Formula; Space group; Functional; Root mean square Fermi speed [×10⁶ m/s]; Coupling weighted logarithmic mean phonon energy [meV]; Coupling weighted root mean square phonon energy [meV]; Lambda times mean square phonon energy [meV²]; Phonon energy below which half of lambda lies [meV]; Highest phonon energy [meV]
LaYPd₄Sn₂; P6̄m2; r2SCAN; 0.61; 9.7; 12; 58; 9.8; 23